Q: What does PBEsol give for CoNi3 in C2/m, No. 12 (remark: another spin order may be lower)?
A: The net moment per formula unit is 3.52 μB.

Q: What does r2SCAN give for FeCo6 in R-3, No. 148?
A: The net moment per formula unit is 13.6 μB.

Q: What does r²SCAN+rVV10 give for Sr2SbH in P4/nmm, No. 129?
A: The net moment per formula unit is 0.00 μB.

Q: What does HSE06 give for HfV2O6 in C2/m, No. 12 (remark: the magnetic order is undecided)?
A: The net moment per formula unit is 0.00 μB.

Q: What does r²SCAN+rVV10 give for Rb3Ca2UTe6 in C2/m, No. 12?
A: The net moment per formula unit is 0.00 μB.

Task: estimate the r2SCAN result for MnTi4Se8 in R-3m, No. 166.
Answer: net moment per formula unit 0.00 μB

Task: estimate the r2SCAN result for RbFeF6 in R-3m (remark: another spin order may be lower).
Answer: net moment per formula unit 3.00 μB

Q: What does r²SCAN+U give for BaSrFe4O8 in Cmc2_1, No. 36?
A: The net moment per formula unit is 0.00 μB.